lithium indium arsenide (Li₅In₁₀As) in P4/mmm by r2SCAN+rVV10, for the best-conducting or the mean polarisation => energy of the lowest plasmon for the best-conducting or the mean polarisation 11.64 eV
indium tin antimonide (InSn₄Sb₇) in P3m1 by r2SCAN+rVV10, for the best-conducting or the mean polarisation (remark: above a zero of ε1 at 0.47 eV that is too damped to count) => energy of the lowest plasmon for the best-conducting or the mean polarisation 14.24 eV
NpMn2 in Fd-3m by r2SCAN, for the best-conducting or the mean polarisation (remark: above a zero of ε1 at 0.35 eV that is too damped to count) => energy of the lowest plasmon for the best-conducting or the mean polarisation 10.18 eV
La4Ta4W5O27 in P-3c1, wavelength: 633, thickness: 10 by r2SCAN, for the best-conducting or the mean polarisation => energy of the lowest plasmon for the best-conducting or the mean polarisation 2.19 eV